Calculated properties

Task: estimate the r²SCAN result for YbYAl6(BO3)8 (space group R32).
Answer: distance to the valence top of the other spin 0.00 eV